Computed values

r2SCAN predicts that the Fe-Ni-Pt compound FeNi2Pt (space group I-4m2) has a main component Vzz of the EFG tensor at Fe of -2.28 ×10²¹ V/m² and an asymmetry parameter η of the Fe EFG tensor of 0.00. r2SCAN with HSE06 band edges predicts that an Al-for-Si substitution in Ca2O20Si8Th (space group I422) (optimal growth conditions for forming the defect) has a defect formation energy at mid-gap of 0.34 eV. r2SCAN predicts that SrHg(SeO3)2 (space group R-3) has a heat of formation of -1.3 eV atom⁻¹. r2SCAN+rVV10 with HSE06 band edges predicts that Cl on S's site in GeAsS (space group Pnna) (remark: further charges may be stable) has a full width at half maximum of the emission band at 300 K for hole capture at charge -1 of 0.33 eV. r2SCAN+rVV10 predicts that the magnesium mercury selenide MgHgSe2 (space group Pmn21) has a main component Vzz of the EFG tensor at Mg of -0.169 ×10²¹ V/m², an asymmetry parameter η of the Mg EFG tensor of 0.98, a modulus of the magnesium nuclear quadrupole coupling e²Qq/h of 0.815 MHz and a position of the highest-frequency peak in the magnesium NQR spectrum of 0.216 MHz. r2SCAN predicts that Au on BAs(110) has an interface energy of 1.22 J/m². r2SCAN+rVV10 gives the thallium silver neptunium bromide TlAgNpBr6 (space group P-31c) a NV (300 K) of 5e+19 cm^-3, an E(VB) − E(VB−1) in the spin channel of the valence-band maximum of 0.09 eV and a depth of the opposite-spin valence-band top below the VBM of 0.04 eV. r2SCAN gives La2RhPt3Pb4 (space group P-4m2) a calculated density of 12.31 g/cm³, a mean NN distance of 2.867 Å, an a of 4.664 Å, a unit-cell edge length c of 11.13 Å and a mean first-shell distance at the Pb site of 2.739 Å. r2SCAN predicts that Ca7Pb2Ge7F48 (space group R3) has a self-trapping energy of the electron polaron of 1.88 eV and a depth of the electron polaron state below the conduction band minimum of 3.60 eV. r2SCAN gives AgCuF6Ge (space group P-31c) a net magnetization of 0.0 Bohr magnetons per atom. r2SCAN gives the La-Pt compound La5Pt6 (space group Cmmm) an energy of the top of the occupied d states of -0.32 eV. HSE06 predicts that the lithium iron oxide LiFeO3 (space group R-3) (remark: without LO-TO splitting) has a highest-frequency Γ mode without LO–TO splitting of 666 cm-1. PBEsol gives Al2K2Po3Te (space group Fmm2) a transverse sound velocity vt of the polycrystalline aggregate of 1.486 km/s and an elastic-constant Debye temperature TD of 153.2 K. r2SCAN+rVV10 shifted to the HSE06 gap predicts that the cesium copper chloride Cs3Cu2Cl5 (space group Pnma) has an absorption threshold for vertical transitions at α = 1 μm⁻¹ of 4.56 eV, a calculated excess of the optical onset over the energy gap of 0.32 eV, an absorption threshold for vertical transitions at α = 10 μm⁻¹ of 5.61 eV, a direct absorption coefficient at 589 nm of 0.00 per μm and a limiting efficiency of a 0.5-micrometre-thick solar cell based on the direct absorption spectrum of 0.0 %. r2SCAN+rVV10 predicts that the potassium thallium silver bromide KTlAgBr6 (space group C2) has a calculated smallest direct band-gap energy Eg,dir of 0.56 eV and a calculated band gap in the presence of spin-orbit coupling of 0.39 eV. r2SCAN+rVV10 predicts that the strontium selenide SrSe3 (space group P21) has an electron band mass of 0.46 m_0. r2SCAN predicts that CaAu (space group Cmcm) has a heat of formation of -0.8 eV atom⁻¹. r2SCAN predicts that the Hf-Ni-Cu compound HfNi2Cu (space group Pmmn) has a total DOS at the Fermi energy calculated with SOC of 0.47 per eV per atom and an E_coh with spin-orbit coupling of 5.12 eV atom⁻¹. r2SCAN+U predicts that the lithium strontium iron fluoride LiSrFeF6 (space group P21/c) (calculated at 300 K) has a phononic part of the thermal conductivity for heat flow along the crystallographic a axis of 1.7 W m⁻¹ K⁻¹, a κL along b of 1.4 W m⁻¹ K⁻¹ and a κph ∥ c of 1.3 W m⁻¹ K⁻¹. HSE06 gives La2MgO12Ru3Sr2 (space group P21/c) a calculated smallest direct band-gap energy Eg,dir of 0.98 eV. HSE06 gives delafossite CuO2Y (space group R-3m) a calculated bandgap energy of 3.9 eV. In experiments on CuO2Y (phase not stated), the optical gap is 3.5 eV. r2SCAN gives Ag3FSSe2Te (space group Cm) a heat of formation of -0.4 eV atom⁻¹. r2SCAN predicts that Nb2FeIr5 (space group Amm2) has a ρλ figure of merit along the worst transport axis of 25.3 ×10⁻¹⁶ Ω m². HSE06 gives the rubidium yttrium neptunium telluride Rb2YNpTe4 (space group P2/m) a calculated smallest direct band-gap energy Eg,dir of 1.84 eV.